r²SCAN run on VNi2Ir8 (space group C2/m, No. 12) finished: magnetization M = 0.00 μ_B/atom
r²SCAN run on CsPaPuO6 (space group Imma, No. 74) finished: splitting between the top valence band and the next same-spin band = 0.01 eV
r²SCAN run on BaSr3In3 (space group R-3m, No. 166) finished: Ba 5d PDOS at E_F (states/eV/Ba atom) = 0.66, Sr 4d PDOS at E_F (states/eV/Sr atom) = 0.42, In 5s PDOS at E_F (states/eV/In atom) = 0.037, In 5p PDOS at E_F (states/eV/In atom) = 1.05
r²SCAN+rVV10 run on C20H14CdO10 (space group P-1, No. 2) finished: H–O nearest-neighbor distance = 0.99 Å, H–C nearest-neighbor distance = 1.08 Å, C–O nearest-neighbor distance = 1.23 Å, minimum C–C interatomic distance = 1.36 Å, Cd–O nearest-neighbor distance = 2.21 Å
r²SCAN run on Ag2CuSbS4 (space group I-42m, No. 121) finished: √⟨u_c²⟩ of S at 298 K = 0.123 Å, u_rms,⊥c(S, 298 K) = 0.127 Å
r²SCAN+rVV10 run on C14H18Cl2N2O2 (space group P-1) finished: C 2p orbital occupancy per atom = 2.7, occupied C 2p band centre relative to the VBM = -5.26 eV, H 1s orbital occupancy per atom = 0.7, occupied H 1s band centre relative to the VBM = -5.81 eV, O 2p orbital occupancy per atom = 4.7, occupied O 2p band centre relative to the VBM = -3.38 eV
PBEsol run on Ge4Sn (space group C2/m, No. 12) finished: ΔH_f = 0.03 eV/atom
r²SCAN run on Ti2CuSn (space group P4/mmm, No. 123) finished: Drude plasma energy ħΩ_p = 3.28 eV, Fermi-surface rms average of v_F = 4.94 ×10⁵ m/s, ρ_0λ product = 24.2 ×10⁻¹⁶ Ω m², minimum plasma frequency = 1.66 eV, maximum plasma frequency = 3.84 eV, product of resistivity and electron mean free path along the most favourable axis = 18.8 ×10⁻¹⁶ Ω m²
r²SCAN+rVV10 run on K6Po2O (space group P-3m1, No. 164) finished: E_hull = 0.0 meV per atom, cohesive energy per atom = 2.63 eV/atom, ρ_calc = 3.68 g cm⁻³, spin-orbit-corrected formation energy per atom = -1.104 eV/atom
r²SCAN run on RbIn(SeO3)2 (space group Pnma) finished: u_rms(Se) along a at 298 K = 0.094 Å, root-mean-square displacement of selenium atoms along b at 298 K = 0.093 Å, √⟨u_c²⟩ of Se at 298 K = 0.105 Å, u_rms(O) along a at 298 K = 0.119 Å, root-mean-square displacement of oxygen atoms along b at 298 K = 0.126 Å, √⟨u_c²⟩ of O at 298 K = 0.137 Å
r²SCAN+rVV10 run on (0 0 1)-oriented BaCaSiS4 surface (space group P2_1/m, No. 11), terminated by Ba over S, from the bulk band edges finished: valence band maximum below the vacuum level = 3.67 eV
HSE06 run on FeAs2O6 (space group C2/m) finished: largest sphere-integrated Fe moment magnitude = 3.56 μB